With r2SCAN meta-GGA, we obtain for Hf2 N4 Ti1 (space group Pnma) a volume of the unit cell of 345.2 Å³, a number of formula units Z of 4 and a volume per atom of 12.33 Å³.